Simulation summary

cubic Cd3MgSe4 [P-43m, cubic] by r2SCAN+rVV10 => crystallographic density Dx 5.06 g/cm3, signed distance to the hull of all other phases (positive above) 8 meV atom⁻¹, cohesive energy (E_coh) 2.98 eV per atom
hexagonal Ge4Mo3N9 [P-6m2, hexagonal] by DFT-r2SCAN => crystallographic density Dx 6.47 g/cm3, signed distance to the hull of all other phases (positive above) -6 meV atom⁻¹, cohesive energy (E_coh) 5.07 eV per atom, D(EF) 0.08 per eV per atom
melt-quenched amorphous 57ZrO2·21.8HfO2·17.6BaO·3.6Sc2O3 by r2SCAN+rVV10 (remark: a learned potential made the glass) => mass density ρm 6.04 g/cm3
melt-quenched amorphous 71.3GeO2·14.9Nb2O5·13.8HfO2 by r2SCAN+rVV10 (remark: a learned potential made the glass) => dens. 4.446 g/cm3, Young's modulus of elasticity 64.970 GPa, average cation coordination 4.723, bond length averaged over all bonds 1.859 Å, per-atom formation energy -2.255 eV per atom